| Crystal | Space group | Case | Theory | Calculated band gap [eV] |
|---|---|---|---|---|
| ordered Mg0.75Cd0.25Se | Cmmm | - | TPSSh | 1.59 |
| HfPdGe | P63mc | - | r2SCAN | 0.00 |
| La3IrNi2Pb3 | P-62m | -2.25% (0001) biaxial strain, out-of-plane dimension fixed | BLYP | 0.00 |
| In5GaAlN7 | R3m | uniaxial strain ∥ [0001]: -1% | PBEsol | 0.69 |
| MgPb2Se3 | P-3m1 | -1.2% biaxial strain in the (0001) plane | B3LYP | 1.18 |
| Zr10Sn7 | P-31m | - | r2SCAN | 0.00 |
| Rb3Ag2RhCl9 | P-3m1 | - | HSE06 | 0.00 |
| PtIn2 | I4/mcm | cell parameters taken from RhIn2 | HSE06 | 0.00 |